crystal; space group; case; functional; remark; result
BaPdF5; Immm; -; r2SCAN; -; "a 4.390 Å; lattice parameter b 6.715 Å; unit-cell parameter c 8.932 Å; mass density 4.272 g cm⁻³; average nearest-neighbour interatomic distance 2.066 Å; min. Ba–1NN distance 2.529 Å"
KTiPSe5; C2/m, no. 12; -; r2SCAN + SOC; The undoped crystal's own electrons and holes change the coefficient by 10 μV/K or more up to 10¹⁹ per cm³ at 900 K, and the second set's often at heavier doping and lower temperature too. Those values hang on the gap, and on giving electrons and holes the same relaxation time. r2SCAN usually makes a gap too narrow. HSE06 gives these bands a gap of 1.63 eV; S (undoped, 600 K) -80 μV/K
Rh3In2Sn2; R-3m; -; r2SCAN; -; "shear modulus G 51.7 GPa; elastic modulus 138 GPa; Poisson's ratio 0.33; mass density 9.99 g cm⁻³; bulk modulus 135 GPa; universal anisotropy index A^U 0.21"
CsScPo2; P63/mmc, no. 194; -; r2SCAN+rVV10; -; electron effective mass m* 0.63 m0
Sr6Sn2N; Fm-3m, no. 225; -; r2SCAN; -; "mass density 4.38 g cm⁻³; energy above the lowest-energy combination of other phases -21 meV per atom; cohesive energy Ec 3.21 eV atom⁻¹"
RbMnAcBr6; P-31c, no. 163; -; r2SCAN+U+rVV10; -; "formation energy relative to the convex hull 96 meV per atom; mass density 4.12 g cm⁻³; E_form (SOC) -1.844 eV atom⁻¹"
Cs3RbTl2F6; C2/m, no. 12; -; r2SCAN; -; "Vzz at the Rb nucleus 2.86 ×10²¹ V/m²; EFG asymmetry parameter η at the Rb site 0.30; abs(CQ) for Rb 9.25 MHz; highest zero-field quadrupole resonance frequency of the Rb nuclei 4.69 MHz; Vzz at the Tl nucleus 3.54 ×10²¹ V/m²; EFG asymmetry parameter η at the Tl site 0.00"
Ca2Ti7O16; R-3, no. 148; (02-21) face, O termination above 3 O and Ti, from the bulk band edges; r2SCAN; -; surface electron affinity 3.96 eV